formula & symmetry & case & theory & remark & result \\
\hline
C$_{30}$H$_{20}$Cd$_3$N$_{14}$S$_{12}$ & P$\bar{1}$ & - & r2SCAN+rVV10 shifted to the HSE06 gap & - & threshold energy for direct absorption of 1 per micrometer 2.99 eV; computed absorption onset energy minus bandgap 0.08 eV; threshold energy for direct absorption of 10 per micrometer 3.99 eV; direct absorption coefficient at 589 nm 0.00 per μm; η$_{max}$ of an ideal 0.5 μm thick solar cell (direct transitions only) 4.3 % \\
Cr1 Cs2 I6 Li1 & P$\bar{3}$m1 & - & r2SCAN & - & largest local magnetic moment (spin contribution) 3.196 μ_B \\
BiAlSe2 & R-3m & - & r2SCAN+rVV10 & - & mean Bader effective charge Q$_B$ of Bi 0.42 e; mean Bader effective charge Q$_B$ of Al 2.25 e; mean Bader effective charge Q$_B$ of Se -1.34 e \\
C16H13BN2 & P21 & - & r2SCAN+rVV10 & - & ΔH$_f$ -0.08 eV per atom \\
BaCa4Pt2In & I4/mcm & pair: Ba Ca & a learned potential & - & lowest two-atom swap energy from a machine-learned potential (MLIP-relaxed cells, no DFT relaxation) -0.35 eV; E(lowest other ordering) − E(crystal) from an ML potential (ML-relaxed cells without DFT relaxation, smallest cells only unless clearly negative in another) -25 meV per atom \\
Cu2 Pd4 Pt5 & C2/m & - & r2SCAN & - & 4d orbital population per Pd atom (occupied states) 9.3; Pd 4d-band center vs. E$_F$ (occupied states) -2.74 eV; 5d orbital population per Pt atom (occupied states) 9.0; Pt 5d-band center vs. E$_F$ (occupied states) -3.22 eV; 3d orbital population per Cu atom (occupied states) 9.8; Cu 3d-band center vs. E$_F$ (occupied states) -2.11 eV \\
Zr$_2$Ag/Si (111) interface & - & - & r2SCAN & - & interface energy per unit area -1.53 J/m² \\
Sc4Ti3WN8 & R-3m & - & r2SCAN & - & ρ 6.23 g/cm^3; cohesive energy (E$_{coh}$) 6.64 eV per atom; electronic DOS g(E$_F$) 0.35 per eV per atom \\
C$_9$H$_9$N$_3$O$_2$ & P$\bar{1}$ & - & r2SCAN+rVV10 & - & m*$_h$ (7° off [110]) 8.5 m₀; m*$_h$ (11° off [1$\bar{1}$0]) 11 m₀ \\
Cd1 Ge1 Li2 S3 Te1 & Cm & - & HSE06 & - & computed E$_g$ (direct) 2.489 eV \\
Mg1 Nb2 O12 Pb4 Ti1 & Pmm2 & - & r2SCAN & - & ΔE$_{hull}$ 19 meV per atom; cohesive energy (E$_{coh}$) 5.59 eV per atom; ρ 8.03 g/cm^3; formation energy with SOC -2.296 eV per atom \\
O in an interstitial site at the interface between NiSi(212) and the Si(001) substrate & - & 1.69×10¹⁴ atoms/cm² & r2SCAN & another sort of site lies lower; the contact is strongly strained; an idealized interface; this method failed its lab check & energy of an interstitial in Si away from the interface, relative to the main interface site 0.80 eV; interfacial interstitial energy relative to the main interface site 0.00 eV; E$_{rel}$ of an interstitial in the NiSi interior vs. the main interface site 3.25 eV; substitutional impurity energy on the nickel site in the bulk region of NiSi, referenced to the principal interface site 2.25 eV \\
Ba1 O3 Zn2 & Immm & conduction-band electrons & r2SCAN + SOC & - & S at carrier concentration 1e+18 cm⁻³ and T = 600 K -441 μV K⁻¹; S at carrier concentration 1e+19 cm⁻³ and T = 600 K -248 μV K⁻¹; S at carrier concentration 1e+20 cm⁻³ and T = 600 K -91 μV K⁻¹ \\
KAu(IO3)4 & C2 & O vacancy, site 4c at 0.03 0.43 0.2, in equilibrium with the phases into which the crystal would decompose & r2SCAN with HSE06 band edges & further charges may be stable & formation energy (E$_F$ = E$_g$/2) 1.33 eV \\
1L-MgAl$_2$Se$_4$/1L-GaS & - & - & r2SCAN+rVV10 & - & binding energy per unit area 11.96 meV/Å²; d$_{int}$ 3.551 angstrom; interface dipole potential step -0.019 eV \\
Al4 La1 Sc1 & Pmma & 2/2 superlattice & r2SCAN & - & density of states within about 0.4 eV of the Fermi energy 0.512 states/eV per atom \\